Calculations on the Ba3O12SrZr4 (100) surface [I4/mmm, no. 139] with band alignment in G0W0 (on r2SCAN's bands) (remark: from the mean of two faces 1.5 eV apart) yield a surface ionisation energy by G0W0 of 5.91 eV and a surface electron affinity by G0W0 at the most stable face of 0.70 eV.
Calculations on the As4SiTe7 (0001) surface [P-3m1, no. 164] with band alignment in G0W0 (on r2SCAN's bands) yield a surface ionisation energy by G0W0 of 4.97 eV and a surface electron affinity by G0W0 at the most stable face of 4.63 eV.
Calculations on the (001) surface of PbS3 [P21/m] with band alignment in G0W0 (on r2SCAN's bands) (remark: from the mean of two faces 0.6 eV apart) yield a surface ionisation energy by G0W0 of 5.22 eV, a surface electron affinity by G0W0 of 4.39 eV, a margin for making hydrogen at pH 7 by G0W0 of -0.36 eV, a margin for making oxygen at pH 7 by G0W0 of -0.04 eV and a limiting margin for splitting neutral water by G0W0 at the most stable face of -0.36 eV.
Calculations on the O4S3Sc4 (100) surface [Amm2, no. 38] with band alignment in G0W0 (on r2SCAN's bands) (remark: a learned potential puts a cut that couldn't be used 0.09 J/m² lower) yield a surface ionisation energy by G0W0 of 6.19 eV, a surface electron affinity by G0W0 of 3.25 eV, a barrier for holes from silicon by G0W0 at the most stable face of 0.26 eV, a limiting barrier from silicon by G0W0 of 0.26 eV and a barrier for electrons from silicon by G0W0 at the most stable face of 1.37 eV.